DFT results

compound & symmetry & system & method & average DOS within approximately ±0.2 eV of the Fermi level [states/eV per atom] & elastic strain energy [meV per atom] & uniaxial stress σ (positive in tension) [GPa] \\
\hline
CSiTi$_{2}$ & P4/mmm & +1% [100] uniaxial strain & HSE & 0.103 & 1.148 & 2.788 \\